DFT results

According to r2SCAN, sodium aluminum hydride (NaAlH4) (Imma, no. 74) has a magnetic moment of 0.00 μB/formula unit.